Computed values

Formula; Symmetry; Case; Method; Remark; Conduction-band effective mass [m0]
Si₂O₃Cl₂; R3̄, no. 148; -; r2SCAN+rVV10; -; 0.62
BaUS₃; Imma, no. 74; -; r2SCAN+rVV10; -; 1.80
Sr₂ScGaTe₅; Cmc2₁, no. 36; -; r2SCAN+rVV10; -; 0.33
K₂Al₂Sb₃; P2₁/c, no. 14; -; r2SCAN+rVV10; -; 0.46
Ga₃B₃P₂Sb₄; Cm, no. 8; -; DFT-r2SCAN; doubtful: the gap is so narrow that the bands may be inverted; 0.27
Cd2SbCl; I-42d; -; r2SCAN+rVV10; -; 0.12
MgAlNS; P4/mmm, no. 123; -; LAK; -; 0.14
Ga₂Al₅As₇; R3m, no. 160; -; DFT-r2SCAN; doubtful; 0.34
RbTl₂BiBr₆; R3, no. 146; -; r2SCAN+rVV10; -; 2.00
BaPb4S5; Immm; -; r2SCAN+rVV10; -; 0.48
C6H7N3O; C2/c; -; r2SCAN+rVV10; -; 8.00
C₇H₈ClNO₆; P1̄, no. 2; -; r2SCAN+rVV10; -; 2.30
Rb₂SCl₆; Fm3̄m, no. 225; -; DFT-r2SCAN; -; 0.57
RaEuHfSnO₆; F4̄3m, no. 216; -; DFT-r2SCAN; -; 0.34
Ca₆NbO₈; Fm3̄m, no. 225; -; DFT-r2SCAN; -; 1.20
ordered Mg₀.₅Cd₀.₅Se; P4̄m2, no. 115; on the lattice of MgCdS2; MS0; -; 0.19
SrPbSiS₄; P2₁/m, no. 11; -; r2SCAN+rVV10; -; 0.50
K₂BiOF₅; I4mm, no. 107; -; DFT (LDA); -; 0.79
Sr₂CaV₂O₈; Cm, no. 8; -; vdW-DF3-opt2; doubtful; 2.04
K₆H₂ICl₃; C2/m, no. 12; -; r2SCAN+rVV10; -; 0.87
Al₄InGaP₄As₂; Cm, no. 8; +1.5% uniaxial strain along [001]; DFT-PBEsol; -; 0.33
francium chloride; Fm3̄m, no. 225; -; r2SCAN+rVV10; -; 0.36
Ba₂Zn₂AsSbF₂; P4mm, no. 99; -; MGGAC; -; 0.21
Hg₂MgZn₃S₆; Pm, no. 6; -; GLLB-SC; -; 0.17